Simulation summary

Q: What does DFT-r2SCAN give for hexagonal B8Sc3Ti [P6/mmm, no. 191]?
A: The total spin moment per formula unit is 0.00 μB.